| compound | space group | system | method | result |
|---|---|---|---|---|
| K3CeSb2O6 | P-3m1 | - | r2SCAN+U | conduction-band density-of-states effective mass 1.5 m_e; effective density of states in the conduction band at 300 K 4.4e+19 per cm³; energy of the next same-spin conduction band above the lowest conduction band 0.88 eV; opposite-spin CB edge relative to the overall CB minimum 0.01 eV; m*_DOS,h 26 m_e; valence-band effective DOS at 300 K 3.3e+21 per cm³ |
| Ba2ZrPbO6 | Fm-3m | uniaxial strain ∥ [111]: -1% | WC | volume 15.0 Å³ per atom |